Simulation summary

XeF2(101) with a monoclinic HfO2(111) overlayer by r²SCAN+rVV10 → work of separation 0.618 J m-2, shortest nearest-neighbor distance across the interface 2.32 Å, dipole-induced potential shift at the interface 0.738 eV
Ag(001) in contact with Sb2O3(100) (valentinite type) by r²SCAN+rVV10 (remark: this method failed a lab check: a work of adhesion's change between two substrates) → work of separation 0.39 J m-2, W_adh (upper limit 2 × metal surface energy) 0.39 J m-2, contact angle (CA) 135 deg
InGaP2(001) [zincblende (100)] with a Nb3Te4(10-10) overlayer by r²SCAN+rVV10 (remark: this method failed a lab check: work of separation) → work of separation 1.04 J m-2
Na2Te(111) with a rhombohedral Ga2O3(0001) overlayer by r²SCAN+rVV10 → work of separation 1.48 J m-2, shortest nearest-neighbor distance across the interface 2.34 Å, dipole-induced potential shift at the interface 2.51 eV
ZrS3(001) with an AlInAs2(100) [zincblende (110)] overlayer by r²SCAN+rVV10 → work of separation 0.24 J m-2, shortest nearest-neighbor distance across the interface 3.38 Å, dipole-induced potential shift at the interface 0.09 eV
Ag2ZnSiS4(010) with a KBr(100) overlayer, fit 2 by r²SCAN+rVV10 → work of separation 0.277 J m-2, shortest nearest-neighbor distance across the interface 2.49 Å, dipole-induced potential shift at the interface -1.01 eV
BaS3(101) with a CaMg2Sb2(0001) overlayer by r²SCAN+rVV10 → work of separation 0.71 J m-2, shortest nearest-neighbor distance across the interface 2.47 Å, dipole-induced potential shift at the interface 0.17 eV
Bi(0001) with a V(110) overlayer, fit 2 by r²SCAN+rVV10 → work of separation 1.56 J m-2, shortest nearest-neighbor distance across the interface 2.70 Å, work function difference (V minus Bi) 0.863 eV
Ca4Bi2O(001) with a Ni2Si(001) overlayer, fit 2 by r²SCAN+rVV10 (remark: this method failed a lab check: work of separation) → work of separation 1.64 J m-2
LuTaO4(010) with an YTaO4(010) overlayer by r²SCAN+rVV10 → work of separation 2.09 J m-2, shortest nearest-neighbor distance across the interface 2.29 Å, dipole-induced potential shift at the interface -0.28 eV
F-43m GaSb(110) on R3m GeTe(11-20) by r²SCAN+rVV10 → work of separation 0.88 J m-2, shortest nearest-neighbor distance across the interface 2.72 Å, dipole-induced potential shift at the interface -0.19 eV
MgGeAs2(110) with an AlAs(110) overlayer by r²SCAN+rVV10 → work of separation 1.73 J m-2, distance between the closest film and substrate atoms 2.41 Å, dipole-induced energy shift at the interface 0.17 eV